Calculated properties

Q: What does r2SCAN meta-GGA give for a (111)-oriented L12 Mn$_3$Rh surface (Pm$\bar{3}$m) (Mn$_3$Rh-terminated, with Mn$_3$Rh beneath)?
A: The moment within spheres of topmost atoms (Mn) is 4.02 μB.

Task: estimate the r2SCAN meta-GGA result for the (01-12) surface of Fe3AlGe (R-3m) (ending in FeAl over 2 Fe).
Answer: moment within spheres of topmost atoms (Fe) 2.70 μB

Q: What does r²SCAN+U give for a (10$\bar{2}$)-oriented Cs$_2$Mn(SO$_4$)$_2$·6H$_2$O surface (P2$_1$/c) (H-terminated, with H and H beneath)?
A: The moment within spheres of topmost atoms (Mn) is 4.27 μB.

Q: What does r²SCAN+U give for the (001) surface of Mn3O4 (I41/amd) (ending in half a plane of Mn over Mn2O4)?
A: The moment within spheres of topmost atoms (Mn) is 4.00 μB.